crystal  symmetry  functional  remark  net magnetic moment [μB per formula unit]
MnPd6Ni5  P4/mmm, no. 123  vdW-DF-cx  another spin order may be lower  9.55
Ac2Pt2In  C2/c, no. 15  r2SCAN  -  0.00
La2FeAlO6  I4/m, no. 87  BLYP  another spin order may be lower  4.85
Zr6Al2N  Fm-3m, no. 225  r2SCAN  the magnetic order is undecided  0.89
VBe2C2  P-3m1, no. 164  r2SCAN  -  0.00
Sc2SnSe4  Pnma, no. 62  r2SCAN+rVV10  -  0.00
orthorhombic indium(III) tungstate  -  HSE06  -  0.00
Sc2GeTe4  C2/m, no. 12  vdW-DF-cx  -  0.00
CsCl-type PdBe  -  PBE  -  0.00
Co5Ni3Cu2  Amm2, no. 38  r2SCAN  another spin order may be lower  11.01
ZnInTe  Pc, no. 7  r2SCAN+rVV10  -  0.00
CoPdPt2  P4/mmm  r2SCAN  -  3.1
Zr2BS MAX phase  -  r2SCAN  -  0.00
CuNiAsO4  Cmcm, no. 63  r2SCAN+U  -  0.00
SrCuGeSi2  I4mm, no. 107  r2SCAN  -  0.00
MoSn2Se6  C2/m, no. 12  rVV10  not the ground state  0.83
BaErCd4  P6/mmm, no. 191  r2SCAN  4f moments left out  0.00
potassium iron disulfide  C2/c, no. 15  r2SCAN  -  0.00
Ta3VNi8Ga4  Pm-3m, no. 221  r2SCAN  -  0.00
RbBaCoH6  F-43m, no. 216  r2SCAN  -  0.00
PdTiO2  R-3m, no. 166  r2SCAN+U  -  0.01
CaHg5In2  I4/mmm  r2SCAN  -  0.00
CsMn4NCl6  F-43m, no. 216  r2SCAN+U+rVV10  -  0.00
Co3Ni4  I4/mmm, no. 139  r2SCAN  -  8.44
CaMn4O8  R-3m, no. 166  r2SCAN  -  10.00
CoAu5  P4/mmm, no. 123  HSE12s  other calculations of this phase find no net moment  2.49
Hf3TiO8  Fmm2  r2SCANh  -  0.00
CaPtCd  P-62m, no. 189  r2SCAN  -  0.00
Hf5AlSi2  I4/mcm, no. 140  r2SCAN  -  0.00
ScNi2Ge2  I4/mmm  r2SCAN  -  0.00
InSb2S4Cl  C2/m  r2SCAN+rVV10  -  0.00
KMn3O6  C2/m, no. 12  r2SCAN  the magnetic order is undecided  0.00